Computed values

crystal; theory; ideal work of separation [J m-2]; d_min (film–substrate) [angstrom]; contact potential difference Φ(Ni2Si) − Φ(Mn5Ge3) [eV]
δ-Ni2Si (001) on top of hexagonal Mn5Ge3 (10-10); r2SCAN+rVV10; 2.92; 2.33; 0.0147